GdK5O4 [Pmmn, #59] | r²SCAN | unit cell volume (Z = 2) 446.4 Å³
Fe13Sb3 [Pm-3m] | r²SCAN | unit cell volume 213.8 Å³ | number of formula units Z 1